Simulation summary

TcMn2B4 (space group Immm); DFT (r2SCAN); unit cell volume 118.6 Å³; number of formula units Z 2
Li$_2$Zn$_2$GeTe$_5$ (space group C2, monoclinic); DFT (r2SCAN); unit-cell volume 593.2 Å³; number of formula units Z 2
Ge$_7$Sn (space group P3m1, trigonal); optB88-vdW; unit cell volume 208.6 Å³; number of formula units Z 1
YAlO3 (space group Imma); DFT (r2SCAN); conventional cell volume (20 atoms) 202.3 Å³
SrMg$_2$PbTe$_4$ (space group P2/m, monoclinic); hybrid DFT (HSE06); cell volume V 246.7 Å³; number of atoms in the cell 8; volume per atom 30.83 Å³
BeAg2SiS4 (space group I-42m); DFT (LDA); conventional cell volume (16 atoms) 289.5 Å³
V2B (space group I4/mcm); DFT (r2SCAN); conventional cell volume 125.2 Å³; number of atoms in the cell 12
Sr$_2$Fe$_3$NiAs$_4$ (space group Ccce, orthorhombic); DFT (r2SCAN); unit cell volume (40 atoms) 777.6 Å³
Mn$_3$Co$_2$IrGe$_6$ (space group Cmmm, orthorhombic); PET-OMat-S (machine-learned potential); unit cell volume 362.3 Å³; number of atoms in the cell 24
Mg$_2$Zn$_3$Se$_4$Te (space group Imm2, orthorhombic); SevenNet-0 (machine-learned potential); volume of the unit cell 522.9 Å³; number of formula units Z 2; volume per atom 26.14 Å³
BeHg$_3$Te$_4$ (space group P$\bar{4}$3m, cubic); optB88-vdW; unit-cell volume (8 atoms) 260.5 Å³
Pt$_8$Pd (space group I4/mmm, tetragonal); DFT (r2SCAN); volume of the conventional unit cell 274.2 Å³; number of formula units Z 2
Mg$_2$Ge$_4$Te$_3$Se$_3$ (space group Cm, monoclinic); DFT (r2SCAN); volume of the unit cell 605.0 Å³; number of atoms in the cell 24; volume per atom 25.21 Å³
BaIn$_2$ (space group Fd$\bar{3}$m, cubic); SevenNet-0 (machine-learned potential); unit cell volume (Z = 8) 797.2 Å³
sulfuryl difluoride (space group P4$_1$2$_1$2, tetragonal); r2SCAN+D4; unit cell volume 293.0 Å³; number of formula units Z 4
BiSb$_3$P$_4$Te$_4$ (space group P1, triclinic); rVV10; unit cell volume 388.2 Å³; number of atoms in the cell 12
InPd$_6$Te (space group P4/mmm, tetragonal); r2SCAN+SOC; cell volume V 130.5 Å³; number of formula units Z 1
Si$_2$CGe (space group Cmm2, orthorhombic); DFT-PBEsol; volume of the conventional unit cell (32 atoms) 479.7 Å³; volume per atom 14.99 Å³
HgSnSeTe (space group P3m1, trigonal); rVV10; unit-cell volume (8 atoms) 273.2 Å³; volume per atom 34.15 Å³
iridium ditelluride (space group Pnma, orthorhombic); DFT (r2SCAN); unit-cell volume (Z = 4) 294.4 Å³; volume per atom 24.53 Å³
RbNi2Se3 (space group R-3m); r2SCAN+rVV10; unit cell volume (hexagonal axes, Z = 6) 843.1 Å³
NbRuC (space group P4/nmm); DFT (r2SCAN); cell volume 73.61 Å³; number of formula units Z 2
Li$_4$GeO$_3$(O$_2$) (space group Pm, monoclinic); DFT (r2SCAN); unit cell volume 167.6 Å³; number of formula units Z 2
Hf$_2$V$_2$CN$_3$ (space group Cmmm, orthorhombic); PET-OMat-S (machine-learned potential); unit-cell volume (16 atoms) 170.4 Å³